KCeZnTe3 [Cmcm]
functional: r²SCAN+rVV10
volume of the unit cell (24 atoms): 821.0 Å³

Sr2ZrNbO6 [P4/m, tetragonal]
functional: MACE-MPA-0 (machine-learned potential)
unit cell volume (10 atoms): 139.6 Å³

SrPb2SnO [P4/mmm, tetragonal]
functional: HSE06
unit cell volume: 128.0 Å³
number of atoms in the cell: 5

K2TaBiO6 [Fm-3m, cubic]
functional: r²SCAN
cell volume V (Z = 4): 539.8 Å³

Zn2SeO [P-4m2, tetragonal]
functional: PBEsol+U+D4
cell volume V: 128.4 Å³
number of atoms in the cell: 8

InAl3P2Sb2 [P-4m2]
functional: LAK
unit cell volume: 215.6 Å³
number of atoms in the cell: 8

Cd3Se2Te [P-3m1, trigonal]
functional: PBEsol
unit-cell volume (6 atoms): 143.4 Å³

TaAl [P4/mmm, tetragonal]
functional: PBEsol
cell volume (Z = 1): 32.68 Å³

YIF [P4/nmm, tetragonal]
functional: rev-vdW-DF2
unit cell volume (Z = 2): 136.7 Å³
volume per atom: 22.78 Å³

Sr2ZrSi3O10 [P-1, triclinic]
functional: r²SCAN
unit cell volume: 192.5 Å³
number of atoms in the cell: 16
volume per atom: 12.03 Å³

SrAl2Si2 [P-3m1, trigonal]
functional: PET-OMAD-S (machine-learned potential)
volume of the unit cell: 110.7 Å³
number of atoms in the cell: 5

Ti3PtS8 [R-3m]
functional: PET-MAD-S 1.6 (machine-learned potential)
volume of the unit cell (hexagonal axes, Z = 3): 708.6 Å³

PbSO4 [P3221, trigonal]
functional: r²SCAN
volume of the conventional unit cell: 303.3 Å³
number of atoms in the cell: 18

TiInBi [Ima2, orthorhombic]
functional: r²SCAN
unit cell volume (12 atoms): 285.7 Å³

Ag2FeTeO6 [R-3, rhombohedral]
functional: r²SCAN+U
cell volume (hexagonal axes, 30 atoms): 345.6 Å³

MnPt3Ni12 [P4/mmm, tetragonal]
functional: HISS
unit cell volume (Z = 1): 204.6 Å³

Nb6CN2 [P312, trigonal]
functional: HSE06
volume of the conventional unit cell (9 atoms): 120.5 Å³

InBNP [Cm]
functional: PBE+D3(BJ)
unit cell volume: 128.5 Å³
number of atoms in the cell: 8

CsLi2Sb [R-3m, rhombohedral]
functional: LDA
volume of the conventional unit cell (hexagonal axes): 357.4 Å³
number of atoms in the cell: 12
volume per atom: 29.78 Å³

Ru2CuAl [P4/mmm, tetragonal]
functional: optPBE-vdW
unit cell volume (Z = 1): 53.34 Å³

InAl3As4 [P-43m, cubic]
functional: PBE
volume of the conventional unit cell: 199.1 Å³
number of formula units Z: 1

ZnHgSeTe [R3m, rhombohedral]
functional: Stillinger-Weber (force field)
unit cell volume (hexagonal axes): 332.3 Å³
number of formula units Z: 3

W6GeSi [Pm-3, cubic]
functional: rev-vdW-DF2
cell volume V (8 atoms): 120.6 Å³

Al2SiO2N2 [P21/m, monoclinic]
functional: r²SCAN
cell volume: 154.6 Å³
number of formula units Z: 2

TiNbC [P3m1, trigonal]
functional: PBE
cell volume V: 40.72 Å³
number of atoms in the cell: 3

GeSb2STe3 [R3m, rhombohedral]
functional: rVV10
unit cell volume (hexagonal axes, Z = 3): 642.3 Å³

CaTl2Bi2 [P63/mmc, hexagonal]
functional: HSE06
conventional cell volume (10 atoms): 364.1 Å³
volume per atom: 36.41 Å³

Au3ScO6 [P-1, triclinic]
functional: r²SCAN
unit cell volume (10 atoms): 134.9 Å³
volume per atom: 13.49 Å³

LiMnCrO4 [Pmc21, orthorhombic]
functional: r²SCAN+U
volume of the unit cell: 132.3 Å³
number of atoms in the cell: 14
volume per atom: 9.450 Å³

SnTi3Te8 [P-4]
functional: SevenNet-0 (machine-learned potential)
remark: doubtful: it relaxed to a cell whose proportions differ from the given one's by over 8%
unit cell volume: 346.6 Å³
number of atoms in the cell: 12
volume per atom: 28.88 Å³

Ti3RuCoCu [P4mm, tetragonal]
functional: r²SCAN
cell volume (Z = 1): 83.18 Å³
volume per atom: 13.86 Å³

TiZrC2 [R-3m]
functional: HSE06
unit cell volume (hexagonal axes): 137.4 Å³
number of formula units Z: 3
volume per atom: 11.45 Å³